Compound; Space group; Case; Method; Remark; Result
Cs4Ca3H10; I4/mmm; -; r2SCAN; -; computed minimum direct band gap 3.46 eV
C4H10N2S4; P21/c; sheared by +1.5% between the [010] and [001] axes; rVV10; -; computed bandgap 0.38 eV
SrBi2O4; C2/m; Se substitutional on O (SeO) (site 2 of 4), 1/16 substitution; HSE06; doubtful: it includes the strain energy of another functional's geometry; energy of substitution 1.56 eV
C18H12Lu2O14; P-1; C-site vacancy (VC), Wyckoff position 2i (0.13, 0.45, 0.08); r2SCAN+rVV10 with HSE06 band edges; further charges may be stable; "trap level E_t − E_v (+/0) 0.46 eV; trap depth E_c − E_t (+/0) 3.87 eV; trap level E_t − E_v (0/-) 4.12 eV; trap depth E_c − E_t (0/-) 0.20 eV"
SmYbSe3; Cmcm; -; r2SCAN+rVV10; -; DOS at E_F 0.33 per eV per atom
Cu2HgSnSeS3; Cm; F on Se's site, in the growth that favours it most; r2SCAN with HSE06 band edges; -; midgap formation energy 0.83 eV
PrOI(001) [P4/nmm]/BaMg2Bi2(0001) [P-3m1] heterointerface; -; -; r2SCAN+rVV10 with HSE06 band edges; 4f levels left out; "valence band offset ΔE_v (positive if lower in BaMg2Bi2) -3.67 eV; conduction band offset ΔE_c (positive if lower in BaMg2Bi2) 0.08 eV"
LaCu2Si2; I4/mmm; -; r2SCAN; -; median phonon energy weighted by contribution to the resistivity at 77 K 13 meV
Ba2Mg7F18; P-1; -; r2SCAN; -; "stiffness matrix element C11 138 GPa; stiffness matrix element C12 54.9 GPa; stiffness matrix element C13 53.0 GPa; stiffness matrix element C22 138 GPa; stiffness matrix element C23 51.2 GPa; stiffness matrix element C33 118 GPa"
CeOs4P12; Im-3; -; r2SCAN; -; splitting between the top valence band and the next same-spin band 0.15 eV
Mg2Ir2Al; P4/mbm; -; r2SCAN; -; "average Bader volume of Mg 5.9 Å^3; average Bader volume of Ir 32.3 Å^3; average Bader volume of Al 7.2 Å^3"
SrPd3P; P4/nmm; -; r2SCAN; -; "Sr-4d N(E_F) per eV per Sr atom 0.12; Pd-4d N(E_F) per eV per Pd atom 0.39; P-3p N(E_F) per eV per P atom 0.69"